DFT results

Crystal; Symmetry; System; Functional; Result
HfZrCTe; R3m; -; r2SCAN; "energy above the ground-state hull 75 meV/atom; atomisation energy per atom 6.47 eV per atom; density of states at the Fermi level 0.16 per eV per atom; Sommerfeld constant without mass enhancement 1.52 mJ/(mol K²); density 9.51 g/cm3; formation energy E_f calculated with spin–orbit coupling (SOC) -0.982 eV per atom"
VPt; Pm3̄m; -; PBEsol+DMFT; Sommerfeld coefficient 30.50 mJ/(mol K²)
CuCNTe; R3m; -; PET-OMAD-S (machine-learned potential); "softest optical mode frequency at q = 0 (negative if unstable) 100.3 1/cm; average linear thermal expansion coefficient at 300 K 7.598 ppm/K; basal-plane linear expansion coefficient α⊥ at 300 K 19.39 ppm/K; linear thermal expansion coefficient parallel to the c axis at 300 K -15.98 ppm/K; Gruneisen gamma at 300 K 0.575; Cp at 300 K 83.40 J/(mol K)"
RhZnGe; I4/mmm; -; r2SCAN; "energy above the ground-state hull 83 meV/atom; atomisation energy per atom 3.93 eV per atom; density of states at the Fermi level 0.40 per eV per atom; Sommerfeld constant without mass enhancement 2.85 mJ/(mol K²); density 8.94 g/cm3"
Y2NiP; Amm2; (110) surface, 8.3 Å film; PBEsol+DMFT; Sommerfeld coefficient 5.388 mJ/(mol K²)
MgNi₂O₄; Cmcm; -; r2SCAN+U; "energy above the ground-state hull 83 meV/atom; density of states at the Fermi level 0.19 per eV per atom; Sommerfeld constant without mass enhancement 3.08 mJ/(mol K²); density 5.47 g/cm3"
La₂NiPt₄Sn₃; P4̄m2; -; r2SCAN; "energy above the ground-state hull 92 meV/atom; atomisation energy per atom 5.33 eV per atom; density of states at the Fermi level 0.71 per eV per atom; Sommerfeld constant without mass enhancement 16.7 mJ/(mol K²); density 11.33 g/cm3; formation energy E_f calculated with spin–orbit coupling (SOC) -0.809 eV per atom"
Ba₂Ir₂Sn₂N; C2/m; -; r2SCAN; "energy above the ground-state hull 37 meV/atom; atomisation energy per atom 4.85 eV per atom; density of states at the Fermi level 0.54 per eV per atom; Sommerfeld constant without mass enhancement 8.96 mJ/(mol K²); density 8.38 g/cm3; formation energy E_f calculated with spin–orbit coupling (SOC) -0.609 eV per atom"